First-principles data

Compound; Symmetry; Case; Theory; Result
rhombohedral SnTe; -; electron carriers; HSE06 + SOC; "Seebeck coefficient at 600 K (doping 1e+20 per cm³) -152 μV/K; Seebeck coefficient at 600 K (doping 1e+21 per cm³) -97 μV/K"
Cd2PbSe3SrTe; Pm, monoclinic; -; PET-OMAD-S (machine-learned potential); lowest optical phonon at the zone centre (negative if imaginary) 33.58 cm⁻¹
ordered Mg0.75Hg0.25S0.5Se0.25Te0.25; Cm, monoclinic; -; PBEsol+D3(BJ); computed band gap 1.1 eV
cesium lanthanum magnesium bromide CsLaMgBr6; P-31c, trigonal; -; r2SCAN+rVV10; band centre from the valence band top (filled shells, Br 4p) -0.87 eV